Calculated properties

When Mo3CaP (P-3m1) is calculated with DFT (r2SCAN), the volume of the conventional unit cell (Z = 4) is 381.0 Å³.
We ran DFT-PBEsol on D019 GaTi3 (P63/mmc) and found that its unit cell volume is 125.8 Å³ and its number of atoms in the cell is 8.
When 2H-tungsten disulphide is calculated with rev-vdW-DF2, the volume of the conventional unit cell is 107.9 Å³ and the number of atoms in the cell is 6.
We ran DFT-PBEsol on Al3In2Sc2As7 (Cm) and found that its unit-cell volume is 561.4 Å³ and its number of atoms in the cell is 28.
When ordered Hf0.5Ti0.5O2 (P-4m2) is calculated with MACE-MPA-0 (machine-learned potential), the cell volume V is 64.27 Å³ and the number of atoms in the cell is 6.
We ran DFT-PBEsol on Pt4Co3Mn2Fe (Amm2) and found that its cell volume (20 atoms) is 261.6 Å³ and its volume per atom is 13.08 Å³.
We ran DFT (r2SCAN) on In6Ca2RaO12 (P-6) and found that its conventional cell volume (Z = 1) is 279.3 Å³.
When Nb2Ta2HfGe5 (R3m) is calculated with DFT-PBE, the cell volume (hexagonal axes) is 557.1 Å³, the number of atoms in the cell is 30 and the volume per atom is 18.57 Å³.
When PbSnInMg (P4mm) is calculated with SevenNet-l3i5 (machine-learned potential) (remark: doubtful: it relaxed to a cell whose proportions differ from the given one's by over 8%), the unit-cell volume is 108.8 Å³, the number of atoms in the cell is 4 and the volume per atom is 27.20 Å³.
When dimolybdenum nitride (Mo2N) (R-3m) is calculated with DFT-PBEsol, the conventional cell volume (hexagonal axes, Z = 3) is 105.5 Å³.
When FeCuK2Cl6 (P21) is calculated with r2SCAN+rVV10, the volume of the unit cell (Z = 2) is 455.4 Å³.
When CuGaI4 (I-4) is calculated with DFT-PBEsol, the unit cell volume (Z = 2) is 425.5 Å³ and the volume per atom is 35.45 Å³.
We ran PET-OMat-S (machine-learned potential) on indium monoiodide (InI) (Cmcm) and found that its unit cell volume (Z = 4) is 312.4 Å³.
We ran DFT-PBE on PFeNi2O6 (R3) and found that its cell volume (hexagonal axes) is 274.4 Å³ and its number of atoms in the cell is 30.
We ran DFT (r2SCAN) on LiMg8Au6 (R-3) and found that its volume of the unit cell (hexagonal axes) is 884.7 Å³ and its number of formula units Z is 3.
When Pt2Au (Immm) is calculated with PET-OMat-S (machine-learned potential), the cell volume is 98.01 Å³ and the number of atoms in the cell is 6.
We ran DFT-PBEsol on B1 barium monotelluride and found that its unit cell volume is 335.6 Å³, its number of atoms in the cell is 8 and its volume per atom is 41.94 Å³.
When RuZrHf2N4 (P4mm) is calculated with PET-OMat-S (machine-learned potential), the unit cell volume (Z = 1) is 91.85 Å³.
We ran DFT-PBEsol on Cd4Pb2S3Se3 (P3m1) and found that its volume of the unit cell is 350.5 Å³, its number of atoms in the cell is 12 and its volume per atom is 29.21 Å³.
We ran PET-OMat-S (machine-learned potential) on CuPt (I41/amd) and found that its unit cell volume (8 atoms) is 111.4 Å³ and its volume per atom is 13.93 Å³.
We ran optB86b-vdW+U on IrLuSi3 (I4mm) and found that its unit cell volume (10 atoms) is 167.6 Å³.
We ran PET-MAD-S 1.6+D3(BJ) (machine-learned potential) on indium(II) telluride (InTe) (C2/m) (remark: doubtful: it relaxed to a cell whose proportions differ from the given one's by over 8%) and found that its unit cell volume is 259.2 Å³ and its number of formula units Z is 4.
We ran DFT (r2SCAN) on Fe2Al2Si3 (P-1) and found that its unit-cell volume (14 atoms) is 177.5 Å³ and its volume per atom is 12.68 Å³.
We ran DFT-PBE on Pt8IrB (P-31m) and found that its volume of the unit cell is 148.9 Å³ and its number of atoms in the cell is 10.